DFT results

## PtCuAl3 (space group P-3m1)
SevenNet-l3i5 (machine-learned potential) results
cell volume: 157.4 Å³
number of formula units Z: 2

## CdZnTe2 (space group R3m, #160)
PBEsol results
cell volume (hexagonal axes): 372.1 Å³
number of formula units Z: 3

## YAuCuSi2 (space group I-4m2, #119)
MS2 results
cell volume: 168.1 Å³
number of formula units Z: 2

## InAlSe3 (space group R3c, #161)
MACE-MPA-0 (machine-learned potential) results
cell volume (hexagonal axes, Z = 6): 701.3 Å³
volume per atom: 23.38 Å³

## La6Al2O (space group Fm-3m)
PBEsol results
cell volume (36 atoms): 976.4 Å³

## CoCuAl3 (space group I4mm, #107)
PBEsol results
cell volume (10 atoms): 129.0 Å³
volume per atom: 12.90 Å³

## alpha-titanium
r2SCAN results
cell volume: 34.60 Å³
number of atoms in the cell: 2

## calcium hexaboride (space group Pm-3m, #221)
PBEsol+SOC results
cell volume: 70.30 Å³
number of atoms in the cell: 7
volume per atom: 10.04 Å³

## CuZn2GaTe4 (space group I-42m, #121)
HSE06+D3 results
cell volume (Z = 2): 430.2 Å³

## thallium monosulfide (space group R-3m, #166)
r2SCAN+rVV10 results
cell volume (hexagonal axes, Z = 6): 296.5 Å³

## scandium monosulfide (space group P63/mmc, #194)
SCAN results
cell volume: 72.11 Å³
number of formula units Z: 2

## YCo4B (space group P6/mmm, #191)
PBEsol results
cell volume: 142.9 Å³
number of atoms in the cell: 12
volume per atom: 11.91 Å³

## MnIr2Ga (space group Fm-3m, #225)
HSE12 results
cell volume (16 atoms): 223.1 Å³

## HfVMo (space group Imma, #74)
r2SCAN results
cell volume: 203.6 Å³
number of formula units Z: 4

## zirconium diiodide (space group R-3, #148)
r2SCAN+D3(BJ) results
cell volume (hexagonal axes, Z = 18): 1839 Å³

## Co3Cu (space group Pm-3m, #221)
PBE results
cell volume (Z = 1): 45.05 Å³
volume per atom: 11.26 Å³

## GeSeS (space group Pmm2, #25)
r2SCAN+rVV10 results
cell volume: 72.87 Å³
number of formula units Z: 1

## K2TeCl4I2 (space group I4/m)
PBEsol results
cell volume: 606.7 Å³
number of formula units Z: 2

## Ca3Mn2O7 (space group Cmc21)
r2SCAN+U results
cell volume: 531.4 Å³
number of formula units Z: 4

## WTiSe2Te2 (space group P3m1)
PBE+rVV10L results
cell volume (6 atoms): 143.1 Å³

## FeRhPt4 (space group P2/m, #10)
r2SCAN results
cell volume: 88.26 Å³
number of formula units Z: 1
volume per atom: 14.71 Å³

## KSrAu2Al2 (space group Cm, #8)
PET-OMat-S (machine-learned potential) results
cell volume (12 atoms): 302.0 Å³

## Cs2NaBi3 (space group P63/mmc, #194)
r2SCAN+rVV10 results
cell volume (Z = 2): 468.5 Å³

## tetragonal zirconium oxysulfide
PET-MAD-S 1.6 (machine-learned potential) results
cell volume (Z = 2): 82.92 Å³

## Rb2CeCu3F12 (space group R-3m)
r2SCAN+U results
cell volume (hexagonal axes, 54 atoms): 862.4 Å³

## CoNb6 (space group I4/mmm)
PET-MAD-S 1.6 (machine-learned potential) results
cell volume (14 atoms): 237.0 Å³

## Hf2TiN3 (space group P-3m1)
SevenNet-l3i5 (machine-learned potential) results
cell volume (12 atoms): 132.3 Å³
volume per atom: 11.02 Å³

## Sn5STe4 (space group R-3m, #166)
MACE-MPA-0 (machine-learned potential) results
cell volume (hexagonal axes): 931.8 Å³
number of formula units Z: 3
volume per atom: 31.06 Å³

## C10H15N3S8 (space group P1, #1)
SevenNet-0+D3(BJ) (machine-learned potential) results
cell volume (36 atoms): 404.8 Å³

## TaNbV (space group Fmm2)
r2SCAN results
cell volume: 201.2 Å³
number of atoms in the cell: 12

## fluorite neptunium dioxide
r2SCAN results
cell volume: 160.1 Å³
number of formula units Z: 4
volume per atom: 13.34 Å³

## Bi2GeTe4 (space group R-3m, #166)
optB86b-vdW results
cell volume (hexagonal axes): 679.8 Å³
number of atoms in the cell: 21